Pr<sub>2</sub>CoTiO<sub>6</sub> (praseodymium cobalt titanium oxide) (space group P2<sub>1</sub>/c)
functional: r2SCAN+U
Neel temperature without 4f moments: 13 K
mean field temperature without 4f moments: 18 K
Curie Weiss temperature without 4f moments: -13 K
magnon bandwidth: 3.3 meV
fastest magnon speed: 2.0 km/s